LaCr2Al20 (space group Fd-3m) by DFT-r2SCAN → La 5d partial density of states at the Fermi level per eV per La atom 0.49, La 4f partial density of states at the Fermi level per eV per La atom 0.26, Cr 3d partial density of states at the Fermi level per eV per Cr atom 0.96, Al 3p partial density of states at the Fermi level per eV per Al atom 0.23
V3AuN (space group Pm-3m) by DFT-r2SCAN → V 3d partial density of states at the Fermi level per eV per V atom 1.03, Au 5d partial density of states at the Fermi level per eV per Au atom 0.15, N 2p partial density of states at the Fermi level per eV per N atom 0.16
NbVMo2 (space group Fm-3m) by DFT-r2SCAN → Nb 4d partial density of states at the Fermi level per eV per Nb atom 0.38, V 3d partial density of states at the Fermi level per eV per V atom 0.62, Mo 4d partial density of states at the Fermi level per eV per Mo atom 0.45
W2Co3Rh3 (space group Pm) by DFT-r2SCAN → W 5d partial density of states at the Fermi level per eV per W atom 0.40, Co 3d partial density of states at the Fermi level per eV per Co atom 0.58, Rh 4d partial density of states at the Fermi level per eV per Rh atom 0.43
Hf4AgN2 (space group Cmcm) by DFT-r2SCAN → Hf 5d partial density of states at the Fermi level per eV per Hf atom 0.45, Ag 4d partial density of states at the Fermi level per eV per Ag atom 0.081, N 2p partial density of states at the Fermi level per eV per N atom 0.062
TiNb5C5 (space group C2/m) by DFT-r2SCAN → Ti 3d partial density of states at the Fermi level per eV per Ti atom 0.33, Nb 4d partial density of states at the Fermi level per eV per Nb atom 0.53, C 2p partial density of states at the Fermi level per eV per C atom 0.12
TiPdCuSn (space group F-43m) by DFT-r2SCAN → Ti 3d partial density of states at the Fermi level per eV per Ti atom 1.26, Pd 4d partial density of states at the Fermi level per eV per Pd atom 0.21, Cu 3d partial density of states at the Fermi level per eV per Cu atom 0.052, Sn 5s partial density of states at the Fermi level per eV per Sn atom 0.019, Sn 5p partial density of states at the Fermi level per eV per Sn atom 0.17
Ti3NiIr2InAl2 (space group Amm2) by DFT-r2SCAN → Ti 3d partial density of states at the Fermi level per eV per Ti atom 0.31, Ni 3d partial density of states at the Fermi level per eV per Ni atom 0.20, Ir 5d partial density of states at the Fermi level per eV per Ir atom 0.072, In 5s partial density of states at the Fermi level per eV per In atom 0.006, In 5p partial density of states at the Fermi level per eV per In atom 0.10, Al 3p partial density of states at the Fermi level per eV per Al atom 0.10
SrPd3S4 (space group Pm-3n) by DFT-r2SCAN → Sr 4d partial density of states at the Fermi level per eV per Sr atom 0.009, Pd 4d partial density of states at the Fermi level per eV per Pd atom 0.061, S 3p partial density of states at the Fermi level per eV per S atom 0.060
Co3PtAl4 (space group P4/mmm) by DFT-r2SCAN → Pt 5d partial density of states at the Fermi level per eV per Pt atom 0.22, Co 3d partial density of states at the Fermi level per eV per Co atom 0.31, Al 3p partial density of states at the Fermi level per eV per Al atom 0.13
Zr2NiCu3Al2 (space group P3m1) by DFT-r2SCAN → Zr 4d partial density of states at the Fermi level per eV per Zr atom 0.65, Ni 3d partial density of states at the Fermi level per eV per Ni atom 0.36, Cu 3d partial density of states at the Fermi level per eV per Cu atom 0.10, Al 3p partial density of states at the Fermi level per eV per Al atom 0.28
Sc6AsP2Te3 (space group C2/m) by DFT-r2SCAN → Sc 3d partial density of states at the Fermi level per eV per Sc atom 0.80, As 4s partial density of states at the Fermi level per eV per As atom 0.004, As 4p partial density of states at the Fermi level per eV per As atom 0.066, P 3p partial density of states at the Fermi level per eV per P atom 0.046, Te 5s partial density of states at the Fermi level per eV per Te atom 0.004, Te 5p partial density of states at the Fermi level per eV per Te atom 0.081